crystal & space group & method & result \\
\hline
Na$_{4}$Ru(NO$_{2}$)$_{6}$·H$_{2}$O & C2/c, No. 15 & r²SCAN + spin-orbit coupling & valence-band spin splitting Δ$_{v}$ 0.00 meV; valence-band linear Rashba/Dresselhaus spin-splitting coefficient 0.00 eV Å; conduction-band spin splitting Δ$_{c}$ 0.00 meV; linear spin-splitting coefficient of the conduction band 0.00 eV Å \\
RbCu3S2 & C2/m & r²SCAN + spin-orbit coupling & valence-band spin splitting Δ$_{v}$ 0.00 meV; valence-band linear Rashba/Dresselhaus spin-splitting coefficient 0.00 eV Å; conduction-band spin splitting Δ$_{c}$ 0.00 meV; linear spin-splitting coefficient of the conduction band 0.00 eV Å \\
HgPdBr$_{6}$ & C2/m, No. 12 & r²SCAN + spin-orbit coupling & valence-band spin splitting Δ$_{v}$ 0.00 meV; valence-band linear Rashba/Dresselhaus spin-splitting coefficient 0.00 eV Å; conduction-band spin splitting Δ$_{c}$ 0.00 meV; linear spin-splitting coefficient of the conduction band 0.00 eV Å \\
CsNa2CuO2 & I4/mmm & r²SCAN + spin-orbit coupling & valence-band spin splitting Δ$_{v}$ 0.00 meV; valence-band linear Rashba/Dresselhaus spin-splitting coefficient 0.00 eV Å; conduction-band spin splitting Δ$_{c}$ 0.00 meV; linear spin-splitting coefficient of the conduction band 0.00 eV Å \\
AgAu$_{3}$S$_{2}$ & R$\bar{3}$m, No. 166 & r²SCAN + spin-orbit coupling & valence-band spin splitting Δ$_{v}$ 0.00 meV; valence-band linear Rashba/Dresselhaus spin-splitting coefficient 0.00 eV Å; conduction-band spin splitting Δ$_{c}$ 0.00 meV; linear spin-splitting coefficient of the conduction band 0.00 eV Å \\
RbPbBiO$_{3}$ & P2$_{1}$/m, No. 11 & r²SCAN + spin-orbit coupling & valence-band spin splitting Δ$_{v}$ 0.00 meV; valence-band linear Rashba/Dresselhaus spin-splitting coefficient 0.00 eV Å; conduction-band spin splitting Δ$_{c}$ 0.00 meV; linear spin-splitting coefficient of the conduction band 0.00 eV Å \\
MgSb & Pbca, No. 61 & r²SCAN + spin-orbit coupling & valence-band spin splitting Δ$_{v}$ 0.00 meV; valence-band linear Rashba/Dresselhaus spin-splitting coefficient 0.00 eV Å; conduction-band spin splitting Δ$_{c}$ 0.00 meV; linear spin-splitting coefficient of the conduction band 0.00 eV Å \\
C$_{13}$H$_{9}$BCl$_{3}$N & P$\bar{1}$, No. 2 & r²SCAN + spin-orbit coupling & valence-band spin splitting Δ$_{v}$ 0.00 meV; valence-band linear Rashba/Dresselhaus spin-splitting coefficient 0.00 eV Å; conduction-band spin splitting Δ$_{c}$ 0.00 meV; linear spin-splitting coefficient of the conduction band 0.00 eV Å \\
C4O8N8Cl4 & P21/c & r²SCAN + spin-orbit coupling & valence-band spin splitting Δ$_{v}$ 0.00 meV; valence-band linear Rashba/Dresselhaus spin-splitting coefficient 0.00 eV Å; conduction-band spin splitting Δ$_{c}$ 0.00 meV; linear spin-splitting coefficient of the conduction band 0.00 eV Å \\
Cs$_{4}$InCl$_{5}$ & I4, No. 79 & r²SCAN + spin-orbit coupling & valence-band spin splitting Δ$_{v}$ 0.00 meV; conduction-band spin splitting Δ$_{c}$ 9 meV \\
C16H12N8PdPtS4 & C2/m & r²SCAN + spin-orbit coupling & valence-band spin splitting Δ$_{v}$ 0.00 meV; valence-band linear Rashba/Dresselhaus spin-splitting coefficient 0.00 eV Å; conduction-band spin splitting Δ$_{c}$ 0.00 meV; linear spin-splitting coefficient of the conduction band 0.00 eV Å \\
SrP2O6 & P21/c & r²SCAN + spin-orbit coupling & valence-band spin splitting Δ$_{v}$ 0.00 meV; valence-band linear Rashba/Dresselhaus spin-splitting coefficient 0.00 eV Å; conduction-band spin splitting Δ$_{c}$ 0.00 meV; linear spin-splitting coefficient of the conduction band 0.00 eV Å \\
double perovskite WCdBa$_2$O$_6$ & Fm$\bar{3}$m & r²SCAN + spin-orbit coupling & valence-band spin splitting Δ$_{v}$ 0.00 meV; valence-band linear Rashba/Dresselhaus spin-splitting coefficient 0.00 eV Å; conduction-band spin splitting Δ$_{c}$ 0.00 meV; linear spin-splitting coefficient of the conduction band 0.00 eV Å \\
BaIn$_{2}$Se$_{4}$ & I422, No. 97 & r²SCAN + spin-orbit coupling & valence-band spin splitting Δ$_{v}$ 0.00 meV; valence-band linear Rashba/Dresselhaus spin-splitting coefficient 0.11 eV Å; conduction-band spin splitting Δ$_{c}$ 14 meV \\
C$_{31}$H$_{41}$ClCuN$_{5}$O & P1, No. 1 & r²SCAN + spin-orbit coupling & valence-band spin splitting Δ$_{v}$ 0.00 meV; conduction-band spin splitting Δ$_{c}$ 0.00 meV \\
In(SeO3)(OH) & P-1 & r²SCAN + spin-orbit coupling & valence-band spin splitting Δ$_{v}$ 0.00 meV; valence-band linear Rashba/Dresselhaus spin-splitting coefficient 0.00 eV Å; conduction-band spin splitting Δ$_{c}$ 0.00 meV; linear spin-splitting coefficient of the conduction band 0.00 eV Å \\
SrLaAuS3 & P21/m & r²SCAN + spin-orbit coupling & valence-band spin splitting Δ$_{v}$ 0.00 meV; valence-band linear Rashba/Dresselhaus spin-splitting coefficient 0.00 eV Å; conduction-band spin splitting Δ$_{c}$ 0.00 meV; linear spin-splitting coefficient of the conduction band 0.00 eV Å \\
Pb$_{3}$Bi$_{2}$Se$_{6}$ & R$\bar{3}$m, No. 166 & r²SCAN + spin-orbit coupling & valence-band spin splitting Δ$_{v}$ 0.00 meV; valence-band linear Rashba/Dresselhaus spin-splitting coefficient 0.00 eV Å; conduction-band spin splitting Δ$_{c}$ 0.00 meV; linear spin-splitting coefficient of the conduction band 0.00 eV Å \\
CdBeO2 & Pna21 & r²SCAN + spin-orbit coupling & valence-band spin splitting Δ$_{v}$ 0.00 meV; conduction-band spin splitting Δ$_{c}$ 0.00 meV \\
dibismuth trisulfate & R$\bar{3}$, No. 148 & r²SCAN + spin-orbit coupling & valence-band spin splitting Δ$_{v}$ 0.00 meV; valence-band linear Rashba/Dresselhaus spin-splitting coefficient 0.00 eV Å; conduction-band spin splitting Δ$_{c}$ 0.00 meV; linear spin-splitting coefficient of the conduction band 0.00 eV Å \\
Na$_{2}$BaPa$_{2}$O$_{7}$ & I4/mmm, No. 139 & r²SCAN + spin-orbit coupling & valence-band spin splitting Δ$_{v}$ 0.00 meV; valence-band linear Rashba/Dresselhaus spin-splitting coefficient 0.00 eV Å; conduction-band spin splitting Δ$_{c}$ 0.00 meV; linear spin-splitting coefficient of the conduction band 0.00 eV Å \\
C$_{14}$H$_{13}$AgBF$_{4}$N$_{5}$ & P$\bar{1}$, No. 2 & r²SCAN + spin-orbit coupling & valence-band spin splitting Δ$_{v}$ 0.00 meV; valence-band linear Rashba/Dresselhaus spin-splitting coefficient 0.00 eV Å; conduction-band spin splitting Δ$_{c}$ 0.00 meV; linear spin-splitting coefficient of the conduction band 0.00 eV Å \\
Mg$_{4}$SnSe$_{6}$ & Cc, No. 9 & r²SCAN + spin-orbit coupling & valence-band spin splitting Δ$_{v}$ 15 meV; valence-band linear Rashba/Dresselhaus spin-splitting coefficient 0.37 eV Å; conduction-band spin splitting Δ$_{c}$ 0.00 meV; linear spin-splitting coefficient of the conduction band 0.09 eV Å \\
Cs2HgTl2Te2 & C2/m & r²SCAN + spin-orbit coupling & valence-band spin splitting Δ$_{v}$ 0.00 meV; valence-band linear Rashba/Dresselhaus spin-splitting coefficient 0.00 eV Å; conduction-band spin splitting Δ$_{c}$ 0.00 meV; linear spin-splitting coefficient of the conduction band 0.00 eV Å \\